Computed values

Compound  Symmetry  Case  Method  Surface ionization energy [eV]
copper(I) vanadate(001)  I-42m  top layer a half layer of Cu, then 2 O, from the bulk band edges  HSE06  5.0
rhombohedral LaGaO3  R-3c  (10-14) surface  r2SCAN  6.4
La2SnO5(001)  Pnma  top layer O, then O and Sn, from the bulk band edges  HSE06  6.6
Cu3VSe4  P-43m  (111) surface, ending in 3 Cu over Se, from the bulk band edges  HSE06  6.5